We ran r2SCAN+U on CaCu$_{2}$O$_{3}$ in Cmmm and found that its formation energy relative to the convex hull is 39 meV atom⁻¹ and its crystallographic density D$_{x}$ is 5.01 g cm⁻³. We ran r2SCAN+rVV10 on CsTl$_{3}$In$_{2}$I$_{6}$ in C2/m and found that its formation energy relative to the convex hull is 52 meV atom⁻¹, its cohesion energy is 2.61 eV atom⁻¹, its crystallographic density D$_{x}$ is 5.48 g cm⁻³ and its SOC-corrected formation energy is -0.735 eV atom⁻¹. We ran r2SCAN+rVV10 on K$_{4}$Ce$_{3}$PaS$_{8}$ in R$\bar{3}$m and found that its formation energy relative to the convex hull is 28 meV atom⁻¹, its cohesion energy is 5.04 eV atom⁻¹, its crystallographic density D$_{x}$ is 4.02 g cm⁻³ and its SOC-corrected formation energy is -2.027 eV atom⁻¹. In experiments on Na2Cu(SO4)2·2H2O (P21/c), the density is 2.9 g/cm³ (kroehnkite). When kröhnkite (Na$_{2}$Cu(SO$_{4}$)$_{2}$·2H$_{2}$O) is calculated with r2SCAN+U, the formation energy relative to the convex hull is 0.0 meV atom⁻¹ and the crystallographic density D$_{x}$ is 2.95 g cm⁻³. When PbAc$_{3}$Ga$_{5}$O$_{14}$ in P321 is calculated with DFT-r2SCAN, the formation energy relative to the convex hull is 0.0 meV atom⁻¹, the cohesion energy is 5.47 eV atom⁻¹, the crystallographic density D$_{x}$ is 7.41 g cm⁻³ and the SOC-corrected formation energy is -2.525 eV atom⁻¹. When BaMgS$_{2}$ in P4/nmm is calculated with r2SCAN+rVV10, the formation energy relative to the convex hull is 54 meV atom⁻¹, the cohesion energy is 4.57 eV atom⁻¹ and the crystallographic density D$_{x}$ is 3.69 g cm⁻³. When Bi$_{2}$V$_{3}$(PO$_{4}$)$_{6}$ in P1 is calculated with r2SCAN+U, the formation energy relative to the convex hull is 74 meV atom⁻¹, the crystallographic density D$_{x}$ is 4.23 g cm⁻³ and the SOC-corrected formation energy is -2.270 eV atom⁻¹. When C$_{11}$H$_{10}$N$_{4}$O$_{3}$ in P$\bar{1}$ is calculated with r2SCAN+rVV10, the formation energy relative to the convex hull is 219 meV atom⁻¹, the cohesion energy is 5.09 eV atom⁻¹ and the crystallographic density D$_{x}$ is 1.58 g cm⁻³. We ran r2SCAN+U+rVV10 on W2O2Te3Se4Cl8 in Cc and found that its formation energy relative to the convex hull is 0.0 meV atom⁻¹ and its crystallographic density D$_{x}$ is 4.69 g cm⁻³. We ran r2SCAN+U on NaUGeO$_{5}$ in C2/c and found that its formation energy relative to the convex hull is 0.0 meV atom⁻¹ and its crystallographic density D$_{x}$ is 5.81 g cm⁻³. We ran DFT-r2SCAN on AlCm$_{3}$TiS$_{7}$ in P6$_{3}$ and found that its formation energy relative to the convex hull is 11 meV atom⁻¹, its cohesion energy is 5.32 eV atom⁻¹, its crystallographic density D$_{x}$ is 6.68 g cm⁻³, its net magnetic moment is 5 μB per formula unit and its SOC-corrected formation energy is -1.941 eV atom⁻¹. When CdTl$_{2}$SnPo$_{4}$ in I$\bar{4}$2m is calculated with r2SCAN+rVV10, the formation energy relative to the convex hull is 0.0 meV atom⁻¹, the cohesion energy is 2.66 eV atom⁻¹, the crystallographic density D$_{x}$ is 8.93 g cm⁻³ and the SOC-corrected formation energy is -0.176 eV atom⁻¹. We ran DFT-r2SCAN on Ac3O4I in P4/mmm and found that its formation energy relative to the convex hull is 0.0 meV atom⁻¹, its cohesion energy is 6.31 eV atom⁻¹, its crystallographic density D$_{x}$ is 7.79 g cm⁻³ and its SOC-corrected formation energy is -3.404 eV atom⁻¹. We ran DFT-r2SCAN on Li4InSbO6 in C2 and found that its formation energy relative to the convex hull is 0.0 meV atom⁻¹, its cohesion energy is 4.36 eV atom⁻¹, its crystallographic density D$_{x}$ is 4.98 g cm⁻³ and its SOC-corrected formation energy is -1.999 eV atom⁻¹. When Ba$_{2}$InSbO in P2$_{1}$/m is calculated with r2SCAN+rVV10, the formation energy relative to the convex hull is 45 meV atom⁻¹, the cohesion energy is 4.19 eV atom⁻¹, the crystallographic density D$_{x}$ is 5.49 g cm⁻³ and the SOC-corrected formation energy is -1.640 eV atom⁻¹. We ran r2SCAN+U on Bi$_{12}$CrO$_{20}$ in I23 and found that its formation energy relative to the convex hull is 1 meV atom⁻¹, its crystallographic density D$_{x}$ is 9.02 g cm⁻³ and its SOC-corrected formation energy is -1.292 eV atom⁻¹. When K$_{2}$AgBr$_{3}$ in Pnma is calculated with r2SCAN+rVV10, the formation energy relative to the convex hull is 4 meV atom⁻¹, the cohesion energy is 3.04 eV atom⁻¹ and the crystallographic density D$_{x}$ is 3.80 g cm⁻³. When KTl$_{2}$MoCl$_{6}$ in R$\bar{3}$m is calculated with r2SCAN+U+rVV10, the formation energy relative to the convex hull is 24 meV atom⁻¹, the crystallographic density D$_{x}$ is 3.91 g cm⁻³ and the SOC-corrected formation energy is -1.402 eV atom⁻¹. We ran r2SCAN+rVV10 on Na2LiAlSb2 in Ibam and found that its formation energy relative to the convex hull is 0.0 meV atom⁻¹, its cohesion energy is 2.78 eV atom⁻¹, its crystallographic density D$_{x}$ is 3.60 g cm⁻³ and its SOC-corrected formation energy is -0.576 eV atom⁻¹. In the lab, ZnGeP2 (chalcopyrite, I-42d) shows a density of 4.17 g/cm³. We ran DFT-r2SCAN on zinc germanium phosphide in P$\bar{4}$m2 and found that its formation energy relative to the convex hull is 28 meV atom⁻¹, its cohesion energy is 3.29 eV atom⁻¹ and its crystallographic density D$_{x}$ is 4.18 g cm⁻³. We ran DFT-r2SCAN on PtRuO4 in I41md and found that its formation energy relative to the convex hull is 0.0 meV atom⁻¹, its cohesion energy is 4.82 eV atom⁻¹, its crystallographic density D$_{x}$ is 9.31 g cm⁻³ and its SOC-corrected formation energy is -0.946 eV atom⁻¹. We ran DFT-r2SCAN on Ca$_{3}$ZnO$_{4}$ in Cmmm and found that its formation energy relative to the convex hull is 87 meV atom⁻¹, its cohesion energy is 5.12 eV atom⁻¹ and its crystallographic density D$_{x}$ is 4.08 g cm⁻³. We ran r2SCAN+U on BaCoTeO$_{5}$ in C2/c and found that its formation energy relative to the convex hull is 32 meV atom⁻¹, its crystallographic density D$_{x}$ is 5.79 g cm⁻³ and its SOC-corrected formation energy is -1.827 eV atom⁻¹. When C$_{32}$H$_{22}$CuF$_{2}$N$_{6}$S$_{4}$ in C2/m is calculated with r2SCAN+rVV10, the formation energy relative to the convex hull is 310 meV atom⁻¹, the cohesion energy is 5.13 eV atom⁻¹ and the crystallographic density D$_{x}$ is 1.51 g cm⁻³.